DFT results

TiNbAs₂ (P6₃/mmc); the learned potential PET-MAD, at its own relaxed structure and not DFT's; volume V after geometry optimisation with a machine-learned force field 17.23 Å³ per atom; formation energy from a machine learning potential at its own optimized geometries -0.917 eV per atom; MLIP energy above competing phases (MLIP-relaxed structures) 20 meV/atom